Simulation summary

Calculations on AgCuAl3 in I4mm, no. 107 with EAM (force field) yield a unit cell volume of 158.5 Å³ and a number of formula units Z of 2.
With BEEF-vdW, we obtain for NbTa2Ru3 in Cmmm a unit cell volume of 194.7 Å³ and a number of formula units Z of 2.
Calculations on YInIr2O7 in Imma, no. 74 with SevenNet-l3i5 (machine-learned potential) yield a unit cell volume (Z = 4) of 529.5 Å³.
With PBE, we obtain for D022 titanium trialuminide in I4/mmm, no. 139 a unit cell volume (Z = 2) of 127.4 Å³ and a volume per atom of 15.93 Å³.
Calculations on In5Ge3 in P-4m2 with PBEsol yield a unit cell volume (72 atoms) of 1788 Å³.
Calculations on RaMnTeO6 in P312, no. 149 with PBEsol yield a unit cell volume (Z = 1) of 135.2 Å³.
Calculations on La3Ir4Ge4 in I-43m, no. 217 with r2SCAN yield a unit cell volume of 456.1 Å³ and a number of formula units Z of 2.
Calculations on Nb2MoO8 in Cmm2, no. 35 with SCAN yield a unit cell volume of 311.4 Å³, a number of atoms in the cell of 22 and a volume per atom of 14.15 Å³.
With PBEsol, we obtain for B1 yttrium phosphide a unit cell volume (8 atoms) of 176.0 Å³.
Calculations on Zr2TaSe4Te2 in C2/m, no. 12 with PBEsol yield a unit cell volume (Z = 2) of 457.0 Å³.
Calculations on RbAgCoBr5 in C2/c, no. 15 with r2SCAN+U+rVV10 yield a unit cell volume (32 atoms) of 1003 Å³.
With r2SCAN, we obtain for CaPb4Te5 in I4/m, no. 87 a unit cell volume of 691.2 Å³ and a number of formula units Z of 2.
Calculations on CaCoGa6 in P4/mmm, no. 123 with MS-PBEl yield a unit cell volume of 142.7 Å³ and a number of atoms in the cell of 8.
Calculations on B32 sodium thallide with PBE yield a unit cell volume (16 atoms) of 454.3 Å³.
Calculations on InTe in Fm-3m with PET-OMat-S (machine-learned potential) yield a unit cell volume (Z = 4) of 249.2 Å³.
With r2SCAN+U, we obtain for Fe5Cr(PO4)6 in R3 a unit cell volume (hexagonal axes, 108 atoms) of 1275 Å³ and a volume per atom of 11.81 Å³.
With rVV10, we obtain for ScTe2 in P-3m1 a unit cell volume (3 atoms) of 93.57 Å³.
Calculations on Heusler Ni2MnSn with PBEsol yield a unit cell volume of 211.9 Å³ and a number of atoms in the cell of 16.
With PET-OMAD-S (machine-learned potential), we obtain for Na2CdSiSe3S in Cm, no. 8 a unit cell volume of 360.0 Å³ and a number of atoms in the cell of 16.
With MACE-MPA-0 (machine-learned potential), we obtain for Co4GeSi in P-6m2, no. 187 a unit cell volume of 67.51 Å³ and a number of atoms in the cell of 6.
With PET-OMat-S (machine-learned potential), we obtain for FeTi2Te4 in C2/m a unit cell volume (14 atoms) of 329.0 Å³.
With r2SCAN, we obtain for YCrP in P4/nmm, no. 129 a unit cell volume of 109.4 Å³, a number of formula units Z of 2 and a volume per atom of 18.23 Å³.
Calculations on Na2GaAlO4 in P2/m, no. 10 with r2SCAN yield a unit cell volume of 78.48 Å³ and a number of formula units Z of 1.
Calculations on B6N5As in Amm2, no. 38 with PBE+D3(BJ) yield a unit cell volume (24 atoms) of 241.0 Å³.
With r2SCAN+rVV10, we obtain for RbAg6Te2 in P4/mmm, no. 123 a unit cell volume of 218.4 Å³ and a number of atoms in the cell of 9.
Calculations on hexagonal manganese arsenide with SevenNet-0 (machine-learned potential) yield a unit cell volume (4 atoms) of 62.69 Å³.
Calculations on Mg2Y2Ag3Au in I4mm, no. 107 with r2SCAN yield a unit cell volume of 334.6 Å³ and a number of atoms in the cell of 16.
Calculations on Sr4PdO6 in R-3c, no. 167 with r2SCAN yield a unit cell volume (hexagonal axes) of 974.2 Å³ and a number of formula units Z of 6.
With HSE06, we obtain for TaNbGe in Fmmm a unit cell volume of 402.7 Å³ and a number of atoms in the cell of 24.
Calculations on Hf2Cu2PbSiAs2 in P-4m2 with r2SCAN+SOC yield a unit cell volume of 138.2 Å³, a number of formula units Z of 1 and a volume per atom of 17.28 Å³.
With PET-MAD-S 1.6 (machine-learned potential), we obtain for PbZn4Te2Se3 in Cm, no. 8 a unit cell volume (Z = 2) of 546.9 Å³ and a volume per atom of 27.34 Å³.
Calculations on PbFCl-type SrFBr with LDA yield a unit cell volume (Z = 2) of 121.4 Å³.